hexagonal Sc₂AsTe (space group P6₃/mmc) was studied in r2SCAN meta-GGA, where its isochoric heat capacity (50 K) equals 25.6 J/(mol K), its isochoric heat capacity (100 K) equals 62.0 J/(mol K), its isochoric heat capacity (200 K) equals 87.2 J/(mol K), its isochoric heat capacity (298 K) equals 94.0 J/(mol K), its isochoric heat capacity (600 K) equals 98.4 J/(mol K) and its isochoric heat capacity (1000 K) equals 99.2 J/(mol K). spinel Y₂CdSe₄ was studied in r²SCAN+rVV10, where its isochoric heat capacity (50 K) equals 67.9 J/(mol K), its isochoric heat capacity (100 K) equals 127.4 J/(mol K), its isochoric heat capacity (200 K) equals 160.3 J/(mol K), its isochoric heat capacity (298 K) equals 168.0 J/(mol K), its isochoric heat capacity (600 K) equals 172.9 J/(mol K) and its isochoric heat capacity (1000 K) equals 174.3 J/(mol K). cubic Mg₃NF₃ (space group Pm3̄m) was studied in r2SCAN meta-GGA, where its isochoric heat capacity (50 K) equals 9.8 J/(mol K), its isochoric heat capacity (100 K) equals 49.0 J/(mol K), its isochoric heat capacity (200 K) equals 110.6 J/(mol K), its isochoric heat capacity (298 K) equals 138.6 J/(mol K), its isochoric heat capacity (600 K) equals 163.8 J/(mol K) and its isochoric heat capacity (1000 K) equals 170.8 J/(mol K). orthorhombic Ca₃BCNCl₂ (space group Pnma) was studied in r2SCAN meta-GGA, where its isochoric heat capacity (50 K) equals 30.4 J/(mol K), its isochoric heat capacity (100 K) equals 86.4 J/(mol K), its isochoric heat capacity (200 K) equals 140.0 J/(mol K), its isochoric heat capacity (298 K) equals 160.8 J/(mol K), its isochoric heat capacity (600 K) equals 184.0 J/(mol K) and its isochoric heat capacity (1000 K) equals 192.8 J/(mol K).